{"formula": "CrAu2", "sg": "P63/mmc", "xc": "DFT (LDA)", "remark": "not the ground state; doubtful", "volume of the conventional unit cell (Z = 2) [Å³]": 89.43, "volume per atom [Å³]": 14.90}
{"formula": "ZrVF₆", "sg": "Fm3̄m", "xc": "DFT-r2SCAN", "volume of the conventional unit cell [Å³]": 539.2, "number of atoms in the cell": 32}
{"formula": "Ni₂GaGe₂", "sg": "Pmmn", "xc": "SevenNet-l3i5 (machine-learned potential)", "volume of the conventional unit cell [Å³]": 142.7, "number of atoms in the cell": 10}
{"formula": "NiCu2Zn3", "sg": "P4/mmm", "xc": "DFT-r2SCAN", "volume of the conventional unit cell (Z = 1) [Å³]": 73.36, "volume per atom [Å³]": 12.23}
{"formula": "hcp Ni", "sg": "P63/mmc", "xc": "SevenNet-0 (machine-learned potential)", "volume of the conventional unit cell (2 atoms) [Å³]": 21.59}
{"formula": "Ga2Al2P3Bi", "sg": "P3m1", "xc": "DFT-HSE06", "volume of the conventional unit cell [Å³]": 183.4, "number of formula units Z": 1, "volume per atom [Å³]": 22.93}
{"formula": "NiAu₄S₃", "sg": "Pm", "xc": "r2SCAN+rVV10", "volume of the conventional unit cell (Z = 10) [Å³]": 1445, "volume per atom [Å³]": 18.06}
{"formula": "hexagonal RhB", "xc": "DFT-r2SCAN", "volume of the conventional unit cell (Z = 2) [Å³]": 40.48, "volume per atom [Å³]": 10.12}
{"formula": "KInCl₂F₂", "sg": "P4/mmm", "xc": "DFT-r2SCAN", "volume of the conventional unit cell (Z = 1) [Å³]": 142.2}
{"formula": "Cd₂Cu₅O₇", "sg": "R3m", "xc": "MACE-MPA-0 (machine-learned potential)", "volume of the conventional unit cell (hexagonal axes) [Å³]": 544.6, "number of atoms in the cell": 42}
{"formula": "NbRu₇", "sg": "Fm3̄m", "xc": "DFT-PBEsol", "volume of the conventional unit cell [Å³]": 441.9, "number of formula units Z": 4}
{"formula": "TiTaGe", "sg": "P6̄2m", "xc": "DFT-r2SCAN", "volume of the conventional unit cell [Å³]": 146.6, "number of formula units Z": 3}
{"formula": "AlB2-type TaB₂", "sg": "P6/mmm", "xc": "SCAN", "volume of the conventional unit cell (3 atoms) [Å³]": 27.12}
{"formula": "HfZr₂N₃", "sg": "P3̄m1", "xc": "DFT-PBE", "volume of the conventional unit cell [Å³]": 71.96, "number of formula units Z": 1, "volume per atom [Å³]": 11.99}
{"formula": "La3PTe2", "sg": "C2/c", "xc": "r2SCAN+rVV10", "volume of the conventional unit cell [Å³]": 758.4, "number of formula units Z": 4}
{"formula": "TeO₃", "sg": "P4̄2₁c", "xc": "r2SCAN+D3(BJ)", "volume of the conventional unit cell [Å³]": 382.2, "number of atoms in the cell": 32}
{"formula": "Na₂TlAlCl₆", "sg": "P4/mmm", "xc": "DFT (LDA)", "volume of the conventional unit cell [Å³]": 285.6, "number of formula units Z": 1}
{"formula": "SnSb", "sg": "F4̄3m", "xc": "vdW-DF-cx", "volume of the conventional unit cell (Z = 4) [Å³]": 314.3}
{"formula": "ZrPtGa₅", "sg": "P4/mmm", "xc": "DFT-PBEsol", "volume of the conventional unit cell [Å³]": 119.6, "number of atoms in the cell": 7}
{"formula": "Ti₂TaRh", "sg": "P4/mmm", "xc": "MS1", "volume of the conventional unit cell (4 atoms) [Å³]": 63.69}
{"formula": "CeS", "sg": "Fm-3m", "xc": "DFT-r2SCAN", "volume of the conventional unit cell (Z = 4) [Å³]": 183.9}
{"formula": "Hg₂SeTe", "sg": "P3m1", "xc": "Stillinger-Weber (force field)", "volume of the conventional unit cell (4 atoms) [Å³]": 123.4}
{"formula": "CoSi₂", "sg": "I4/mcm", "xc": "DFT (LDA)", "volume of the conventional unit cell [Å³]": 139.8, "number of formula units Z": 4}
{"formula": "Ga2SeS", "sg": "R3m", "xc": "MACE-MPA-0+D3(BJ) (machine-learned potential)", "volume of the conventional unit cell (hexagonal axes) [Å³]": 281.9, "number of formula units Z": 3}
{"formula": "MnPt₄CoNi₃", "sg": "Imm2", "xc": "MACE-MPA-0 (machine-learned potential)", "volume of the conventional unit cell (Z = 2) [Å³]": 244.1}
{"formula": "BaHgS₂", "sg": "Pmc2₁", "xc": "DFT-HSE06", "volume of the conventional unit cell [Å³]": 455.4, "number of atoms in the cell": 16}
{"formula": "Y₂Co₂In", "sg": "Cmmm", "xc": "DFT-r2SCAN", "volume of the conventional unit cell (10 atoms) [Å³]": 210.5}
{"formula": "K2Be2AsBi", "sg": "P-6m2", "xc": "DFT-PBEsol", "volume of the conventional unit cell (6 atoms) [Å³]": 153.8, "volume per atom [Å³]": 25.63}
{"formula": "BC2N", "sg": "P-6m2", "xc": "r2SCAN+rVV10", "volume of the conventional unit cell [Å³]": 34.60, "number of atoms in the cell": 4, "volume per atom [Å³]": 8.650}
{"formula": "Cs3Ta2NbO9", "sg": "P-3m1", "xc": "DFT-PBE", "volume of the conventional unit cell (Z = 1) [Å³]": 213.5}
{"formula": "C14 ScOs₂", "xc": "revPBE", "volume of the conventional unit cell (Z = 4) [Å³]": 203.3}
{"formula": "4H-Cu", "sg": "P6₃/mmc", "xc": "EAM (force field)", "volume of the conventional unit cell [Å³]": 47.18, "number of atoms in the cell": 4}